| Crystal | Space group | Theory | Result |
|---|---|---|---|
| K₂Pa(PO₄)₂ | #147 | r2SCAN meta-GGA | 3p-projected electron count per K site in the occupied bands 6.0; K 3p-band center vs. VBM (occupied states) -14.75 eV; 6d-projected electron count per Pa site in the occupied bands 1.3; Pa 6d-band center vs. VBM (occupied states) -7.18 eV; 5f-projected electron count per Pa site in the occupied bands 1.8; Pa 5f-band center vs. VBM (occupied states) -2.14 eV |
| LaSc₂Pt₂ | #139 | r2SCAN meta-GGA | 5d-projected electron count per La site in the occupied bands 2.1; DOS-weighted average of E − E_F over occupied La 5d states -2.12 eV; 4f-projected electron count per La site in the occupied bands 0.1; DOS-weighted average of E − E_F over occupied La 4f states -2.02 eV; 3d-projected electron count per Sc site in the occupied bands 1.8; DOS-weighted average of E − E_F over occupied Sc 3d states -2.26 eV |